First-principles data

Within r²SCAN, the (100) surface of orthorhombic NdCo2Ga3 in Cmcm, #63 is found to have an Ead (intact NH3, r2SCAN) of -0.88 eV.